First-principles data

With r2SCAN, we obtain for Y6CuZn5 (space group Cmmm) an average atomic basin volume of yttrium from Bader analysis of 17.4 Å3, an average atomic basin volume of copper from Bader analysis of 26.7 Å3 and an average atomic basin volume of zinc from Bader analysis of 27.4 Å3.
With HSE06, we obtain for Si on N's site next to interstitial O in beta-Si3N4 (space group P63/m) (remark: Si_N–O_i can rearrange into a lower defect; the host may rearrange around O_i(-2)) an E_bind (Si(N)[+1] + O(i)[−2] ⇌ (Si(N)–O(i))[−1], energy cost of separating the pair) of 3.25 eV and an E_bind (Si(N)[−1] + O(i)[−2] ⇌ (Si(N)–O(i))[−3], energy cost of separating the pair) of -0.01 eV.
Experiment gives Bi4Ge3O12 (I-43d) a band gap of 4.1 eV (eulytite, 298 K, approximate value). With CAM-B3LYP, we obtain for eulytite-type bismuth germanate (r²SCAN-relaxed geometry) a calculated lowest direct bandgap of 7.96 eV.
Calculations on PuAgKSe3 (space group Cmcm) with r2SCAN+rVV10 yield a conduction-band effective mass of 8.50 m₀.